Simulation summary

| Compound | Method | Main component Vzz of the EFG tensor at Mg [×10²¹ V/m²] | EFG asymmetry (Mg) | Magnitude of CQ(Mg) [MHz] | Highest nuclear quadrupole resonance frequency of magnesium [MHz] | Main component Vzz of the EFG tensor at Sb [×10²¹ V/m²] | EFG asymmetry (Sb) |
|---|---|---|---|---|---|---|---|
| trirutile MgSb₂O₆ | DFT-r2SCAN | 0.66 | 0.02 | 3.19 | 0.958 | -4.38 | 0.19 |